{"compound": "Cr2Ti5O13", "space_group": "P-1", "method": "r2SCAN+U", "closest Ti–O contact distance [angstrom]": 1.87, "closest Cr–O contact distance [angstrom]": 1.93}
{"compound": "cadmium indium selenide", "space_group": "I-42m", "method": "r2SCAN+rVV10", "closest In–Se contact distance [angstrom]": 2.60, "closest Cd–Se contact distance [angstrom]": 2.65}
{"compound": "SnAu3Ba", "space_group": "P4/nmm", "method": "DFT-r2SCAN", "closest Au–Sn contact distance [angstrom]": 2.68, "closest Ba–Au contact distance [angstrom]": 3.57}
{"compound": "Rb2BiPuSe4", "space_group": "P2/m", "method": "r2SCAN+rVV10", "closest Pu–Se contact distance [angstrom]": 2.94, "closest Bi–Se contact distance [angstrom]": 2.97, "closest Rb–Se contact distance [angstrom]": 3.41}
{"compound": "Ta2AgTe4", "space_group": "Pm", "method": "r2SCAN+rVV10", "closest Ag–Te contact distance [angstrom]": 2.69, "closest Ta–Te contact distance [angstrom]": 2.76}
{"compound": "KNa2Pu2O7", "space_group": "Cmcm", "method": "DFT-r2SCAN", "closest Pu–O contact distance [angstrom]": 1.91, "closest Na–O contact distance [angstrom]": 2.24, "closest K–O contact distance [angstrom]": 2.99}
{"compound": "Rb2PaNp2S6", "space_group": "C2/m", "method": "r2SCAN+rVV10", "closest Pa–S contact distance [angstrom]": 2.74, "closest Np–S contact distance [angstrom]": 2.81, "closest Rb–S contact distance [angstrom]": 3.35}
{"compound": "AuCa6N3Br2", "space_group": "P-3m1", "method": "DFT-r2SCAN", "closest Ca–N contact distance [angstrom]": 2.44, "closest Ca–Br contact distance [angstrom]": 3.08, "closest Ca–Au contact distance [angstrom]": 3.11}
{"compound": "monocalcium silicate", "space_group": "P21/m", "method": "DFT-r2SCAN", "closest Si–O contact distance [angstrom]": 1.59, "closest Ca–O contact distance [angstrom]": 2.23}
{"compound": "ZnSc3O", "space_group": "Pm-3m", "method": "DFT-r2SCAN", "closest Sc–O contact distance [angstrom]": 2.17, "closest Sc–Zn contact distance [angstrom]": 3.07}
{"compound": "Bi3Rh4MgLa2", "space_group": "P-4m2", "method": "DFT-r2SCAN", "closest Rh–Bi contact distance [angstrom]": 2.64, "closest Mg–Rh contact distance [angstrom]": 2.72, "closest La–Rh contact distance [angstrom]": 3.36}
{"compound": "RhPdCoS4", "space_group": "Imma", "method": "DFT-r2SCAN", "closest Co–S contact distance [angstrom]": 2.26, "closest Pd–S contact distance [angstrom]": 2.33, "closest Rh–S contact distance [angstrom]": 2.35}
{"compound": "V2CrTe4", "space_group": "C2/m", "method": "DFT-r2SCAN", "closest V–Te contact distance [angstrom]": 2.71, "closest Cr–Te contact distance [angstrom]": 2.77}
{"compound": "Cr4FeF12", "space_group": "Immm", "method": "r2SCAN+U", "closest Cr–F contact distance [angstrom]": 1.92, "closest Fe–F contact distance [angstrom]": 2.20}
{"compound": "WGdN3", "space_group": "P21/m", "method": "DFT-r2SCAN", "closest W–N contact distance [angstrom]": 1.79, "closest Gd–N contact distance [angstrom]": 2.31}
{"compound": "KBr", "space_group": "Pm-3m", "method": "r2SCAN+rVV10", "closest K–Br contact distance [angstrom]": 3.40}